Calculated properties

Crystal & Space group & Method & Lead of parallel spins over the best other order [meV per magnetic atom] \\
\hline
monoclinic Co$_6$O$_7$ & C2/m & r2SCAN+U+rVV10 & -138 \\